Computed values

trigonal Ba1 Cu2 Ga2 Y1 in #164 / SCAN / density of states N(E) averaged over approximately EF ± 0.2 eV: 0.618 states/eV per atom
monoclinic C₂H₆Zn in #14, at p = 4 GPa / HSE06+BSE / binding energy of the first direct exciton: 0.901 eV / energy of the lowest optically active exciton: 5.006 eV / n at 589 nm including e–h interaction: 2.039